[HSE06+SOC] BaSrZr₂O₆ (Cmmm, orthorhombic), holes: largest ratio of power factor to scattering time at 300 K = 22 ×10¹⁰ W/(m K² s), largest ratio of power factor to scattering time at 600 K = 51 ×10¹⁰ W/(m K² s), largest ratio of power factor to scattering time at 900 K = 71 ×10¹⁰ W/(m K² s)
[r2SCAN meta-GGA] TaRu₇ (P-6m2, hexagonal), dilute Cu solute (remark: it replaces Ru): solution energy referenced to the solute chemical potential at saturation = 0.40 eV, misfit volume ΔV = -1.5 Å³ per solute atom
[r²SCAN+rVV10] Li₂Ba₂BiP (P-6m2, hexagonal): heat of formation = -1.0 eV atom⁻¹
[r2SCAN meta-GGA] MgBeSn₂P₄ (I-4, tetragonal), at 300 K: median mean free path of heat-carrying phonons = 280 nm, thermal-conductivity-weighted median phonon group velocity = 2.7 km/s, median lifetime of the phonons responsible for heat conduction = 90 ps
[HSE06 hybrid DFT] La₂Ti₂SiO₉ (C2/m, monoclinic), La-site vacancy, site 4i at 0.11 0 0.69 (remark: further charges may be stable): E(2+/−) - E_VBM = 1.63 eV, E_CBM - E(2+/−) = 2.63 eV, E(−/3−) - E_VBM = 1.76 eV, E_CBM - E(−/3−) = 2.49 eV
[r2SCAN meta-GGA] Ba₄TiRuO₈ (Cmmm, orthorhombic): average volume per atom = 15 Å^3/atom
[r²SCAN with HSE06 band edges] KCu₄AsS₄ (P2₁, monoclinic), S-site vacancy, site 2a at 0.34 0.44 0.95, in the growth that favours it most (remark: further charges may be stable): ΔEf(q = +2) with the Fermi energy at the VBM = 1.40 eV, ΔEf(q = +1) with the Fermi energy at the VBM = 0.44 eV, ΔEf(q = 0) with the Fermi energy at the VBM = 1.30 eV
[r²SCAN+rVV10] a-Hf-Si-Ta-O (cation ratio Hf:Si:Ta = 55:36:9) (remark: a learned potential made the glass): electronic dielectric constant = 3.40, static permittivity εs = 11.6